Simulation summary

crystal, space group, method, result, experimental value
CuFeO₂ (cuprous ferrite), Pna2₁, r2SCAN+rVV10, crystallographic density D_x 5.52 g cm⁻³; energy relative to the most stable decomposition products 112 meV per atom; cohesive energy (E_coh) 4.86 eV per atom, "CuFeO2 (delafossite, R-3m): density = 5.41 g/cm³"
Be2MnO3, Aea2, r2SCAN+U, crystallographic density D_x 3.85 g cm⁻³; energy relative to the most stable decomposition products 92 meV per atom, -
zircon-type NpSiO₄, -, PBE, crystallographic density D_x 7.04 g cm⁻³; energy relative to the most stable decomposition products 72 meV per atom; cohesive energy (E_coh) 6.58 eV per atom, -
KCu₄S₃, P4/mmm, HSEsol, crystallographic density D_x 4.77 g cm⁻³; energy relative to the most stable decomposition products 7 meV per atom, "density = 4.565 g/cm³ (tetragonal, X-ray density)"
BiSb, Amm2, vdW-DF-cx, crystallographic density D_x 8.84 g cm⁻³; density of states at the Fermi energy 0.46 per eV per atom, "BiSb (R-3m): density = 8.392 g/cm³ (284.15 K, specific gravity of Bi-Sb alloy)"
CsRh₂PbBi, I4mm, r²SCAN, crystallographic density D_x 8.42 g cm⁻³; cohesive energy (E_coh) 3.60 eV per atom; density of states at the Fermi energy 0.246 per eV per atom, -
BaAcScHfO6, P-1, r²SCAN, crystallographic density D_x 7.99 g cm⁻³; energy relative to the most stable decomposition products 12 meV per atom; cohesive energy (E_coh) 7.03 eV per atom, -
CsW2O6, Imma, r2SCAN+U, crystallographic density D_x 7.14 g cm⁻³; energy relative to the most stable decomposition products -2 meV per atom, -